Simulation summary

Within r2SCAN, the (10-12) surface of CaCuP (P63/mmc) (ending in CuP over 2 Ca) is found to have an isotropic surface stress f (tensile positive) of 0.0 N/m.
Within r2SCAN, the (110) face of YHfRu$_{2}$ (P4/mmm) (terminated by YHfRu$_{2}$ over YHfRu$_{2}$) is found to have an isotropic surface stress f (tensile positive) of 2.5 N/m.
Within r2SCAN, the (110) face of Fe$_{2}$CoGa (F-43m) (terminated by Fe$_{2}$CoGa over Fe$_{2}$CoGa) is found to have an isotropic surface stress f (tensile positive) of 2.2 N/m.
The (110) face of Ca$_{3}$Ni$_{4}$Ga$_{4}$ (I-43m) (terminated by a half layer of Ca over Ga) was studied in r2SCAN, where its isotropic surface stress f (tensile positive) equals 1.1 N/m.
The (103) face of YCr$_{2}$Si$_{2}$ (I4/mmm) (terminated by Cr over Si) was studied in r2SCAN, where its isotropic surface stress f (tensile positive) equals 0.6 N/m.
Within r2SCAN, the (010) face of Pb$_{3}$O$_{4}$ (Pbam) (terminated by Pb (out of PbO) over O (out of PbO) and O) is found to have an isotropic surface stress f (tensile positive) of 0.0 N/m.
Within r2SCAN+rVV10, the (100) face of GdTe$_{2}$ (P4/nmm) (terminated by a half layer of GdTe$_{2}$ over GdTe$_{2}$) is found to have an isotropic surface stress f (tensile positive) of 0.7 N/m.
Within r2SCAN, the (0001) surface of Ni3In (P63/mmc) (ending in Ni3In over Ni3In) is found to have an isotropic surface stress f (tensile positive) of 2.8 N/m.
The (10-12) face of O1-LiTiS$_{2}$ (terminated by S over LiTi) was studied in r2SCAN, where its isotropic surface stress f (tensile positive) equals 0.9 N/m.
Within r2SCAN, the (011) face of KHg2-type SrAl$_{2}$ (terminated by Sr over Al) is found to have an isotropic surface stress f (tensile positive) of 0.9 N/m.